Calculated properties

* monoclinic intermetallic Sc3Au2Al2Zn2 [Cm]: r2SCAN+SOC unit cell volume 321.8 Å³, number of formula units Z 2
* trigonal Ga8N5P3 [P3m1]: rev-vdW-DF2 unit cell volume 270.4 Å³, number of atoms in the cell 16, volume per atom 16.90 Å³